{"formula": "NaGaO₂", "sg": "R3̄m", "xc": "DFT-r2SCAN", "rms displacement along one axis at 298 K (Na) [Å]": 0.087, "rms displacement along one axis at 298 K (Ga) [Å]": 0.061, "rms displacement along one axis at 298 K (O) [Å]": 0.068}
{"formula": "ScCrF5", "sg": "Imma", "xc": "r2SCAN+U", "computed least direct gap [eV]": 3.35}